Calculated properties

r2SCAN+rVV10 with HSE06 band edges gives a Cu$_2$HgGeS$_4$(110)/GdAlO$_3$(100) heterostructure (remark: 4f levels left out) a VBM of Cu$_2$HgGeS$_4$ relative to GdAlO$_3$ of 1.57 eV and a CBM of Cu$_2$HgGeS$_4$ relative to GdAlO$_3$ of -4.18 eV.
r2SCAN+rVV10 with HSE06 band edges predicts that a CaSc$_2$O$_4$(001)/HfSe$_2$(0001) heterostructure has a VBM of CaSc$_2$O$_4$ relative to HfSe$_2$ of -0.98 eV and a CBM of CaSc$_2$O$_4$ relative to HfSe$_2$ of 3.22 eV.
r2SCAN+rVV10 with HSE06 band edges gives a NdSF(001)/Ar(100) heterostructure (remark: 4f levels left out) a VBM of NdSF relative to Ar of 4.68 eV and a CBM of NdSF relative to Ar of -3.68 eV.
r2SCAN+rVV10 with HSE06 band edges gives a Bi$_2$GeO$_5$(110)/CuGaSe$_2$(110) heterostructure a VBM of Bi$_2$GeO$_5$ relative to CuGaSe$_2$ of -2.51 eV and a CBM of Bi$_2$GeO$_5$ relative to CuGaSe$_2$ of -0.343 eV.
r2SCAN+rVV10 with HSE06 band edges gives a ScAuSn(110)/Li$_2$AgSb(110) heterostructure a VBM of ScAuSn relative to Li$_2$AgSb of -0.0581 eV and a CBM of ScAuSn relative to Li$_2$AgSb of -0.568 eV.
r2SCAN+rVV10 with HSE06 band edges predicts that a RbLuO$_2$(0001)/BaMgF$_4$(010) heterostructure has a VBM of RbLuO$_2$ relative to BaMgF$_4$ of 7.61 eV and a CBM of RbLuO$_2$ relative to BaMgF$_4$ of 3.32 eV.
r2SCAN+rVV10 with HSE06 band edges predicts that P21/c Pb2O3(10-1) on Fd-3m ZnGa2O4(110) has a VBM of Pb$_2$O$_3$ relative to ZnGa$_2$O$_4$ of 0.947 eV and a CBM of Pb$_2$O$_3$ relative to ZnGa$_2$O$_4$ of -1.48 eV.
r2SCAN+rVV10 with HSE06 band edges gives an YNbO$_4$(010)/rhombohedral Ga$_2$O$_3$(01$\bar{1}$2) heterostructure a VBM of YNbO$_4$ relative to Ga$_2$O$_3$ of -0.44 eV and a CBM of YNbO$_4$ relative to Ga$_2$O$_3$ of 0.11 eV.
r2SCAN+rVV10 with dielectric-dependent hybrid r2SCAN band edges predicts that a CuAlSe$_2$(110)/ZnSnP$_2$(110) heterostructure (remark: not checked against measurements) has a VBM of CuAlSe$_2$ relative to ZnSnP$_2$ of -0.34 eV and a CBM of CuAlSe$_2$ relative to ZnSnP$_2$ of 0.44 eV.
r2SCAN+rVV10 predicts that a Si(110)/AlP(110) heterostructure has a VBM of Si relative to AlP of 1.08 eV. When the interface of AlP with Si is measured, the valence band offset is 1.35 eV (Si's edge is the higher).
r2SCAN+rVV10 with HSE06 band edges predicts that a PbTe(100)/CaO$_2$(001) heterostructure has a VBM of PbTe relative to CaO$_2$ of 1.80 eV and a CBM of PbTe relative to CaO$_2$ of -2.93 eV.
r2SCAN+rVV10 with HSE06 band edges gives an AlN(10$\bar{1}$0)/HfGeO$_4$(001) heterostructure a VBM of AlN relative to HfGeO$_4$ of 2.11 eV and a CBM of AlN relative to HfGeO$_4$ of 1.51 eV.